First-principles data

DFT-r2SCAN run on Hf3ZrC2Te2 (#156) finished: volume of the conventional unit cell = 141.8 Å³, number of atoms in the cell = 8
DFT-r2SCAN run on ThMn3CoB (P6/mmm) finished: unit cell volume = 175.1 Å³, number of formula units Z = 2
r2SCAN+rVV10 run on NbO2F (#123) finished: unit cell volume = 60.40 Å³, number of formula units Z = 1
r2SCAN+rVV10 run on CsPbF3 (R3c) finished: conventional cell volume (hexagonal axes, Z = 6) = 643.8 Å³
DFT-r2SCAN run on Li10Be3O8 (P2/c) finished: cell volume (Z = 2) = 352.4 Å³
DFT-PBEsol run on Cd6S5O (#146) finished: volume of the conventional unit cell (hexagonal axes) = 824.7 Å³, number of atoms in the cell = 36, volume per atom = 22.91 Å³
DFT-r2SCAN run on Ac4Cu4O4SeS3 (#107) finished: unit cell volume (32 atoms) = 591.9 Å³
DFT-PBEsol run on Hf3Nb2Se10 (#139) finished: volume of the unit cell = 654.9 Å³, number of atoms in the cell = 30, volume per atom = 21.83 Å³